DFT results

compound & space group & theory & remark & result \\
\hline
Na$_{2}$CoSi$_{2}$O$_{6}$ & Fdd2 & r²SCAN & another spin order may be lower & net moment per formula unit 3.00 μB \\
CsAsO$_{2}$ & I$\bar{4}$ & r²SCAN & - & net moment per formula unit 0.00 μB \\
SmTm9Bi2Pt2Sn7Ge2SiO42 & C2/m & r²SCAN & 4f moments left out & magnetic moment 0.00 μB per formula unit \\
trigonal MgCrPuO6 & No. 163 & r2SCAN+U & - & total spin moment 4.00 μB per formula unit \\